Formula; Space group; Case; Functional; Remark; Result
wurtzite CdSe; -; applied [1-100]–[0001] shear of +3.38%; bond-order (force field); -; "strain energy 1.722 meV/atom; tangential stress 0.628 GPa"
Al3GaPd4La2; #115; uniaxial strain ∥ [001]: -3.6%, transverse dimensions constant; LDA+SOC; doubtful; strain energy 11.48 meV/atom
Sc2Sr3O7; #139; (001) biaxial strain, ε = +1.5%; MACE-MPA-0 (machine-learned potential); -; "strain energy 4.508 meV/atom; average of the two in-plane principal stresses (tension taken as positive) 3.156 GPa"
MgZn3S4; P-43m; -4.5% biaxial strain in the (001) plane, other dimensions held; r²SCAN; -; "strain energy 46.54 meV/atom; average of the two in-plane principal stresses (tension taken as positive) -8.787 GPa"
LaGeN2F; #63; under uniaxial strain of -1.6% in the [100] direction; PBEsol+D3; -; "strain energy 1.467 meV/atom; axial stress under uniaxial loading (tensile positive) -1.924 GPa"
RbLaIn2Cl6; R3; +0.8% biaxial strain in the (10-10) plane; PET-OMat-S (machine-learned potential); -; "strain energy 0.145 meV/atom; average of the two in-plane principal stresses (tension taken as positive) 0.077 GPa"
Rh5Ta; #65; (010) biaxial strain, ε = -0.5%; PET-OMat-S (machine-learned potential); -; "strain energy 0.759 meV/atom; average of the two in-plane principal stresses (tension taken as positive) -1.734 GPa"
Mg4ZnS3Se2; R3m; -0.5% biaxial strain in the (0001) plane; r²SCAN; -; "strain energy 0.410 meV/atom; average of the two in-plane principal stresses (tension taken as positive) -0.564 GPa"